Computed values

- V$_{2}$ZrMoSe$_{8}$ (P2/m), at a pressure of 1 GPa: PBEsol+DMFT γ 46.33 mJ/(mol K²)
- RhIrCuW (I-4m2): PBEsol+DMFT γ 4.000 mJ/(mol K²)
- Ni$_{4}$La$_{2}$AsPN$_{2}$ (Amm2): PBEsol+DMFT γ 20.49 mJ/(mol K²)
- niobium disulfide (NbS2) (C2/m): PBEsol+DMFT γ 5.346 mJ/(mol K²) [measured: NbS2 (phase not stated): Sommerfeld coefficient 10.71 mJ/(mol K²)]